## GaAl2V3O12 in C2
r²SCAN, quasi-harmonic to first order, at constant pressure, with the electrons' part, if any results
heat capacity at constant pressure at room temperature (r2SCAN): 311 J/(mol K)

## MnAu6In in C2/m
DFT (r2SCAN) results
E above hull: 16 meV/atom
crystal binding energy relative to isolated atoms: 3.45 eV per atom
DOS at the Fermi level: 0.32 per eV per atom
Sommerfeld parameter γ from the bare DOS at E_F: 5.92 mJ/(mol K²)
calculated density: 15.85 g cm⁻³
formation enthalpy with spin-orbit coupling: -0.183 eV per atom

## Nb6CuAs2 in P-62m
PBEsol+DMFT results
electronic heat capacity coefficient: 24.147 mJ/(mol K²)

## W5Mn3 in I4/mmm
PBEsol+DMFT results
electronic heat capacity coefficient: 45.208 mJ/(mol K²)

## Fe5B3 in I4/mcm
DFT (r2SCAN) results
phonon contribution to the entropy (T = 50 K): 3.2 J/(mol K)
phonon contribution to the entropy (T = 100 K): 24.8 J/(mol K)
phonon contribution to the entropy (T = 200 K): 86.4 J/(mol K)
phonon contribution to the entropy (T = 298 K): 142.4 J/(mol K)
phonon contribution to the entropy (T = 600 K): 263.2 J/(mol K)
phonon contribution to the entropy (T = 1000 K): 360.8 J/(mol K)

## Ag5Cl8 in C2/m
r²SCAN+rVV10 results
E above hull: 30 meV/atom
crystal binding energy relative to isolated atoms: 2.62 eV per atom
DOS at the Fermi level: 0.44 per eV per atom
Sommerfeld parameter γ from the bare DOS at E_F: 13.4 mJ/(mol K²)
calculated density: 4.51 g cm⁻³

## TiTe2 in Fd-3m
DFT-PBEsol results
min. optical phonon freq. at Γ (imag. as negative): 74.93 1/cm
average linear thermal expansion coefficient at room temperature: 13.93 ×10⁻⁶ K⁻¹
macroscopic Grüneisen parameter at room temperature: 1.182
C_P(T = 300 K): 74.04 J/(mol K)
standard entropy at 298.15 K: 121.47 J/(mol K)

## NbTe2 in P63/mmc, sheet, 1L
PBEsol+DMFT results
electronic heat capacity coefficient: 7.929 mJ/(mol K²)

## CaCuO2 in Cmcm, element: Ca
harmonic phonons (r²SCAN+U, with PBEsol+U's Born charges) results
ω_upper/ω_lower of the lowest-lying phonon gap (r2SCAN+U, 1 if none): 1.05
vibrational zero-point energy at the r2SCAN+U level: 56.9 meV/atom
r2SCAN+U vibrational entropy S_vib at 298 K: 86.0 J/(mol K)
harmonic isochoric heat capacity at 298 K from r2SCAN with a Hubbard U correction: 81.6 J/(mol K)
centroid of the Ca partial vibrational DOS (r2SCAN+U): 218 1/cm
average force constant of calcium (r²SCAN+U): 125 N/m

## Nb2AgCo3 in R-3m
PBEsol+DMFT results
electronic heat capacity coefficient: 28.128 mJ/(mol K²)

## SrLaAu2 in Amm2
DFT (r2SCAN) results
E above hull: 23 meV/atom
crystal binding energy relative to isolated atoms: 3.98 eV per atom
DOS at the Fermi level: 0.66 per eV per atom
Sommerfeld parameter γ from the bare DOS at E_F: 6.24 mJ/(mol K²)
calculated density: 9.09 g cm⁻³
formation enthalpy with spin-orbit coupling: -0.854 eV per atom

## La3CuSnS7 in P63
DFT (r2SCAN) results
constant-volume heat capacity at 50 K: 85 J/(mol K)
constant-volume heat capacity at 100 K: 176 J/(mol K)
constant-volume heat capacity at 200 K: 253 J/(mol K)
constant-volume heat capacity at 298 K: 276 J/(mol K)
constant-volume heat capacity at 600 K: 293 J/(mol K)
constant-volume heat capacity at 1000 K: 298 J/(mol K)